## AlF3 (01-12) [R-3c] with an AlN (10-10) [P63mc] overlayer
r2SCAN+rVV10 with HSE06 band edges results
barrier height for holes going from AlN to AlF3: 4.26 eV
barrier height for electrons going from AlF3 to AlN: -0.84 eV

## InPO4 (112) [Cmcm] with a SrS (100) [Fm-3m] overlayer
r2SCAN+rVV10 with HSE06 band edges results
barrier height for holes going from SrS to InPO4: 1.95 eV
barrier height for electrons going from InPO4 to SrS: 0.84 eV

## PtGeSe (010) [Pca21] with a PbTiO3 (210) [P4mm] overlayer
r2SCAN+rVV10 with HSE06 band edges results
barrier height for holes going from PbTiO3 to PtGeSe: -0.61 eV
barrier height for electrons going from PtGeSe to PbTiO3: 1.35 eV

## NaI (100) [Fm-3m] with a Na4OI2 (001) [I4/mmm] overlayer
r2SCAN+rVV10 with HSE06 band edges results
barrier height for holes going from Na4OI2 to NaI: 0.731 eV
barrier height for electrons going from NaI to Na4OI2: -0.0131 eV

## CuBr (100) [F-43m] with a ZnSnAs2 (100) [I-42d] overlayer, fit 2
r2SCAN+rVV10 with dielectric-dependent hybrid r2SCAN band edges results
remark: not checked against measurements
barrier height for holes going from ZnSnAs2 to CuBr: 1.34 eV
barrier height for electrons going from CuBr to ZnSnAs2: -0.71 eV

## TeO2 (100) [P41212] with a SrO2 (001) [I4/mmm] overlayer
r2SCAN+rVV10 with HSE06 band edges results
barrier height for holes going from SrO2 to TeO2: 1.09 eV
barrier height for electrons going from TeO2 to SrO2: 1.67 eV

## YTaO4 (001) [P2/c] with a SrSb2O6 (10-12) [P-31m] overlayer
r2SCAN+rVV10 with HSE06 band edges results
barrier height for holes going from SrSb2O6 to YTaO4: -0.94 eV
barrier height for electrons going from YTaO4 to SrSb2O6: -1.71 eV

## BaCeO3 (001) [Pnma] with a SiC (110) [F-43m] overlayer
r2SCAN+rVV10 with HSE06 band edges results
barrier height for holes going from SiC to BaCeO3: 1.70 eV
barrier height for electrons going from BaCeO3 to SiC: 0.0274 eV

## GeSb2Te4 (0001) [R-3m] with a Mg4Nb2O9 (0001) [P-3c1] overlayer
r2SCAN+rVV10 with HSE06 band edges results
barrier height for holes going from Mg4Nb2O9 to GeSb2Te4: -0.91 eV

## I4/mmm Ba2HfS4(110) on Imma MgB7(011)
r2SCAN+rVV10 with HSE06 band edges results
barrier height for holes going from Ba2HfS4 to MgB7: -1.19 eV
barrier height for electrons going from MgB7 to Ba2HfS4: -1.72 eV

## Cu2MgSiSe4 (110) [Pmn21] with a ZrO2 (111) [Fm-3m] overlayer
r2SCAN+rVV10 with HSE06 band edges results
barrier height for holes going from ZrO2 to Cu2MgSiSe4: -2.68 eV
barrier height for electrons going from Cu2MgSiSe4 to ZrO2: 0.19 eV

## AlInP2 (100) [P-4m2] [zincblende (110)] with a CdSnP2 (110) [I-42d] overlayer
r2SCAN+rVV10 results
remark: not checked against measurements
barrier height for holes going from CdSnP2 to AlInP2: 0.24 eV
barrier height for electrons going from AlInP2 to CdSnP2: -0.73 eV

## CaGa4O7 (20-1) [C2/c] with a BaF2 (111) [Fm-3m] overlayer
r2SCAN+rVV10 with HSE06 band edges results
barrier height for holes going from BaF2 to CaGa4O7: -2.52 eV
barrier height for electrons going from CaGa4O7 to BaF2: 1.83 eV

## F-43m AlP(110) on F-43m ZnS(110)
r2SCAN+rVV10 results
barrier height for holes going from AlP to ZnS: 0.59 eV

## Cmcm MgTi2O5(001) on Fd-3m C(110)
r2SCAN+rVV10 with HSE06 band edges results
barrier height for holes going from MgTi2O5 to C: -2.14 eV
barrier height for electrons going from C to MgTi2O5: -2.99 eV

## ScN (100) [Fm-3m] with a MgF2 (100) [P42/mnm] overlayer
r2SCAN+rVV10 with HSE06 band edges results
barrier height for holes going from MgF2 to ScN: -6.27 eV
barrier height for electrons going from ScN to MgF2: 2.43 eV

## LiI (100) [Fm-3m] with a BaSb2O6 (11-20) [P-31m] overlayer
r2SCAN+rVV10 with HSE06 band edges results
barrier height for holes going from BaSb2O6 to LiI: -3.10 eV
barrier height for electrons going from LiI to BaSb2O6: -3.20 eV

## GaSb (110) [F-43m] with a GdAlO3 (001) [Pnma] overlayer
r2SCAN+rVV10 with HSE06 band edges results
remark: 4f levels left out
barrier height for holes going from GdAlO3 to GaSb: -3.23 eV
barrier height for electrons going from GaSb to GdAlO3: 2.99 eV

## Rb2O (111) [Fm-3m] with a CdS (110) [F-43m] overlayer
r2SCAN+rVV10 with HSE06 band edges results
barrier height for holes going from CdS to Rb2O: -1.70 eV
barrier height for electrons going from Rb2O to CdS: -2.34 eV

## Te4O9 (0001) [R-3] with a RbDyO2 (0001) [R-3m] overlayer
r2SCAN+rVV10 with HSE06 band edges results
remark: 4f levels left out
barrier height for holes going from RbDyO2 to Te4O9: 1.97 eV
barrier height for electrons going from Te4O9 to RbDyO2: 3.38 eV

## ZnSnAs2 (100) [I-42d] with a MgGeAs2 (001) [I-42d] overlayer
DFT-HSE06 results
remark: not checked against measurements
barrier height for holes going from MgGeAs2 to ZnSnAs2: -0.24 eV
barrier height for electrons going from ZnSnAs2 to MgGeAs2: 0.63 eV

## AlGaN2 (010) [Pmc21] [wurtzite (10-10)] with a MoTe2 (0001) [P63/mmc] overlayer
r2SCAN+rVV10 with HSE06 band edges results
barrier height for holes going from MoTe2 to AlGaN2: 1.56 eV
barrier height for electrons going from AlGaN2 to MoTe2: -1.62 eV

## Gd2Ti2O7 (110) [Fd-3m] with a BaSnO3 (110) [Pm-3m] overlayer
r2SCAN+rVV10 with HSE06 band edges results
remark: 4f levels left out
barrier height for holes going from BaSnO3 to Gd2Ti2O7: -0.19 eV
barrier height for electrons going from Gd2Ti2O7 to BaSnO3: -2.09 eV

## Mg3P2 (110) [Ia-3] with a Rb2O (110) [Fm-3m] overlayer
r2SCAN+rVV10 with HSE06 band edges results
barrier height for holes going from Rb2O to Mg3P2: -0.29 eV
barrier height for electrons going from Mg3P2 to Rb2O: 0.22 eV